1. ScGdCCl$_2$ [No. 156]: r²SCAN+rVV10 formation energy relative to the convex hull 46 meV atom⁻¹, atomization energy per atom 5.55 eV atom⁻¹, density ρ 4.69 g/cc
2. CsCl-type LaTl [Pm-3m]: r²SCAN interband ε$_2$ at 0.5 eV 31, interband ε$_2$ at 0.75 eV 47, interband ε$_2$ at 1 eV 45, interband ε$_2$ at 1.25 eV 41, interband ε$_2$ at 1.5 eV 29, interband ε$_2$ at 2 eV 21
3. C2/m NbSb2(10-1) on Pm-3m ScPt3(111): r²SCAN+rVV10 W$_{sep}$ 2.28 J/m2, shortest interatomic distance across the interface 2.56 Å, work function of NbSb$_2$ minus that of ScPt$_3$ -0.10 eV
4. VPt$_3$ in contact with Si(100): r²SCAN interface energy -1.16 J/m2
5. Al$_5$C$_3$N [No. 194], T = 300 K: r²SCAN median mean free path of heat-carrying phonons 29 nm, median group velocity v$_g$ of the heat carriers 5.4 km/s, median lifetime of heat-carrying phonons 5.6 ps
6. InGeTe$_3$ [No. 162]: r²SCAN+rVV10 and r²SCAN Frohlich constant for electrons 0.502, E$_b$ (electron polaron) 8.1 meV, conduction-band polaron mass 0.41 m₀, average LO phonon energy 16 meV
7. ScNi3 [Cmcm], (201) surface: r²SCAN γ$_{surf}$ 2.1 J/m2
8. PtCaP [No. 109]: r²SCAN calcium 3d density of states at the Fermi energy per eV per calcium atom 0.17, platinum 5d density of states at the Fermi energy per eV per platinum atom 0.32, phosphorus 3p density of states at the Fermi energy per eV per phosphorus atom 0.45
9. GdCsSeS [No. 186]: r²SCAN+rVV10 n(Cs 5p) per atom summed over filled states 6.0, centroid of the occupied Cs 5p PDOS (E$_{VBM}$ = 0) -8.09 eV, n(Gd 5d) per atom summed over filled states 1.8, n(Gd 4f) per atom summed over filled states 7.1, centroid of the occupied Gd 4f PDOS (E$_{VBM}$ = 0) -4.06 eV, n(Se 4p) per atom summed over filled states 4.9
10. Sn2GeTe3 [P3m1], temperature: 300: Boltzmann equation in r²SCAN+rVV10 isotropic average of the lattice thermal conductivity tensor at 300 K (Boltzmann transport, r2SCAN meta-GGA) 1.38 W/m-K, lattice thermal conductivity along the least conductive direction at 300 K (BTE, r2SCAN) 1.10 W/m-K, ratio of κ$_L$ in the most conductive direction to that in the least conductive at 300 K (Boltzmann transport, r²SCAN) 1.38, r2SCAN BTE mode-averaged phonon linewidth normalized by frequency at 300 K 3.44 %, proportion of κ$_L$ due to wave-like phonon tunnelling at 300 K (Boltzmann equation, r2SCAN) 15.53 %
11. beta-antimony trioxide, (100) slab: r²SCAN+rVV10 γ$_{surf}$ 0.3 J/m2
12. AuNi$_2$W [No. 123]: PBEsol Debye characteristic temperature from elastic data 323.6 K
13. Bi$_2$S$_6$O$_{21}$ [No. 2], N substituting for O, atomic position 2i: 0.26, 0.72, 0.44: r²SCAN with HSE06 band edges zero-phonon transition energy for electron capture by the q = 0 defect 3.88 eV, Franck–Condon shift for electron capture at charge 0 1.54 eV, mean phonon energy ħω for electron capture at q = 0 89 meV, classical barrier height E$_b$ for radiationless electron capture at defect charge 0 0.89 eV, emission peak energy for radiative electron capture in charge state 0 2.34 eV, emission FWHM at 300 K for electron capture in charge state 0 0.90 eV
14. MnCoTe$_2$ [No. 115]: r²SCAN+rVV10 (ρλ)_max (worst transport axis) 375 ×10⁻¹⁶ Ω m²
15. GeSi$_3$ [No. 156], neutral Ge vacancy defect (site 2 of 2), Ge-rich environment, 32 atoms per supercell: OFR2 energy of formation 3.3 eV
16. Ga$_4$BaO$_7$ [No. 176], (10$\bar{1}$1) slab, terminated by a half layer of O over Ba (out of BaO$_2$), 2 O (out of BaO$_2$), Ga, Ga, O, a half layer of O and Ga, from the bulk band edges: HSE06 surface IP 7.6 eV
17. MnGaCr4S8 [F-43m]: r²SCAN m(Mn) -4.01 μ_B, m(Cr) 2.81 μ_B
18. BaAu2P [I-4m2]: r²SCAN+rVV10 ε′(633 nm) 8.6, Im(ε) at 633 nm 4.3
19. CaSO4 [P6222]: r²SCAN highest longitudinal piezoelectric constant e 0.00 C m⁻², maximum longitudinal piezoelectric strain coefficient 0.0 pC/N, largest shear piezoelectric modulus d 0.9 pC/N, hydrostatic piezoelectric strain coefficient (magnitude) 0.0 pC/N, largest longitudinal piezoelectric voltage constant 0.0 mV m/N, max. coupling kt² 0.0 %
20. CuW2Cl10 [P-1]: r²SCAN+U+rVV10 enthalpy of formation -0.9 eV atom⁻¹
21. Ir$_3$Zr$_2$Ge [No. 166]: r²SCAN N(E$_F$) including spin-orbit coupling 0.51 per eV per atom
22. CuNiSr$_2$Sb$_2$ [No. 187], (0001) plane strained biaxially by -1.2%: r²SCAN computed energy band gap 0.0 eV
23. Sc$_2$BaSi$_3$O$_{10}$ [No. 11], neutral Si vacancy defect, 4f position, fractional coordinates 0.3, 0.55, 0.71, Si-rich chemical potential: r²SCAN net magnetic moment change Δμ 0.0 μ_B
24. AlPtO$_4$ [No. 65]: PBEsol (remark: without LO-TO splitting) maximum zone-center phonon frequency (no LO-TO splitting) 790 1/cm